Computed values

Nb₇S₁₂ [C2/m] was studied in r²SCAN+rVV10, where its normalized volume derivative of the magnetic moment, (V/M)(dM/dV) equals 2.57 and its bulk modulus −V(∂P/∂V) equals 60.0 GPa.
Within r²SCAN+U, NiIn₂TiO₆ [R3] is found to have a normalized volume derivative of the magnetic moment, (V/M)(dM/dV) of 0.03 and a bulk modulus −V(∂P/∂V) of 174 GPa.
NbNiRhIn [F-43m] was studied in r²SCAN, where its normalized volume derivative of the magnetic moment, (V/M)(dM/dV) equals 1.35 and its bulk modulus −V(∂P/∂V) equals 191 GPa.
LuCu₆O₈ [Fm-3m] was studied in r²SCAN, where its normalized volume derivative of the magnetic moment, (V/M)(dM/dV) equals 0.49 and its bulk modulus −V(∂P/∂V) equals 148 GPa.
Within r²SCAN, Cr2Ni3Rh4 [C2/m] is found to have a normalized volume derivative of the magnetic moment, (V/M)(dM/dV) of 2.05 and a bulk modulus −V(∂P/∂V) of 199 GPa.
Ca₂Co₂GaC [Immm] was studied in r²SCAN, where its normalized volume derivative of the magnetic moment, (V/M)(dM/dV) equals 1.70 and its bulk modulus −V(∂P/∂V) equals 74.1 GPa.
Ca₄IrSb [C2/c] was studied in r²SCAN, where its normalized volume derivative of the magnetic moment, (V/M)(dM/dV) equals -1.52 and its bulk modulus −V(∂P/∂V) equals 30.6 GPa.
Fe₃Co₄ [R3m] was studied in r²SCAN, where its normalized volume derivative of the magnetic moment, (V/M)(dM/dV) equals 0.46 and its bulk modulus −V(∂P/∂V) equals 193 GPa.
Within r²SCAN, cubic double perovskite Ba₂YIrO₆ is found to have a normalized volume derivative of the magnetic moment, (V/M)(dM/dV) of 0.08 and a bulk modulus −V(∂P/∂V) of 152 GPa.
Within r²SCAN, VMnRuIr [F-43m] is found to have a normalized volume derivative of the magnetic moment, (V/M)(dM/dV) of 0.51 and a bulk modulus −V(∂P/∂V) of 245 GPa.
Ca₈MgN₄ [I4/m] was studied in r²SCAN, where its normalized volume derivative of the magnetic moment, (V/M)(dM/dV) equals 1.25 and its bulk modulus −V(∂P/∂V) equals 48.9 GPa.
ordered Cr₂Ge₀.₅Si₀.₅C [P-6m2] was studied in r²SCAN, where its normalized volume derivative of the magnetic moment, (V/M)(dM/dV) equals 2.64 and its bulk modulus −V(∂P/∂V) equals 137 GPa.
Ti₃Si [Cmcm] was studied in r²SCAN, where its normalized volume derivative of the magnetic moment, (V/M)(dM/dV) equals 2.82 and its bulk modulus −V(∂P/∂V) equals 137 GPa.
MnAl2 [I41/amd] was studied in r²SCAN, where its normalized volume derivative of the magnetic moment, (V/M)(dM/dV) equals 1.36 and its bulk modulus −V(∂P/∂V) equals 99.2 GPa.
Within r²SCAN, BaCuIrO5 [P-1] is found to have a normalized volume derivative of the magnetic moment, (V/M)(dM/dV) of 0.42 and a bulk modulus −V(∂P/∂V) of 61.5 GPa.
La₂FeCo₃Si₄ [P-4m2] was studied in r²SCAN, where its normalized volume derivative of the magnetic moment, (V/M)(dM/dV) equals 2.53 and its bulk modulus −V(∂P/∂V) equals 104 GPa.
Within r²SCAN, Ba₄Sr₃ [I4/mmm] is found to have a normalized volume derivative of the magnetic moment, (V/M)(dM/dV) of -0.04 and a bulk modulus −V(∂P/∂V) of 10.1 GPa.
ScNi₂Si₃ [I4/mmm] was studied in r²SCAN, where its normalized volume derivative of the magnetic moment, (V/M)(dM/dV) equals 1.16 and its bulk modulus −V(∂P/∂V) equals 148 GPa.
Ni₉CuAl₂ [P4/mmm] was studied in r²SCAN, where its normalized volume derivative of the magnetic moment, (V/M)(dM/dV) equals 1.07 and its bulk modulus −V(∂P/∂V) equals 202 GPa.
Within r²SCAN, Fe₇Al [I4/mmm] is found to have a normalized volume derivative of the magnetic moment, (V/M)(dM/dV) of 0.60.
CeP2 [P21/c] was studied in r²SCAN, where its normalized volume derivative of the magnetic moment, (V/M)(dM/dV) equals 0.87 and its bulk modulus −V(∂P/∂V) equals 64.7 GPa.
CePd₂Si₂ [I4/mmm] was studied in r²SCAN, where its normalized volume derivative of the magnetic moment, (V/M)(dM/dV) equals 1.54 and its bulk modulus −V(∂P/∂V) equals 124 GPa.
TaCrRh₆ [P4/mmm] was studied in r²SCAN, where its normalized volume derivative of the magnetic moment, (V/M)(dM/dV) equals 1.36 and its bulk modulus −V(∂P/∂V) equals 257 GPa.
Mo₂FePt [P4/mmm] was studied in r²SCAN, where its normalized volume derivative of the magnetic moment, (V/M)(dM/dV) equals 2.85 and its bulk modulus −V(∂P/∂V) equals 239 GPa.